Simulation summary

When K8S4Sc in F-43m, #216 is calculated with r²SCAN+rVV10, the calculated density is 1.52 g/cm3, the decomposition energy (negative if stable) is 122 meV/atom, the cohesive energy (E_coh) is 2.93 eV atom⁻¹ and the total DOS at the Fermi energy is 0.16 per eV per atom.

When HfSe2Te2Ti in P3m1, #156 (+1% biaxial strain in the (0001) plane) is calculated with r²SCAN+rVV10, the lowest zone-center optical phonon frequency (negative if imaginary) is 22.17 cm⁻¹.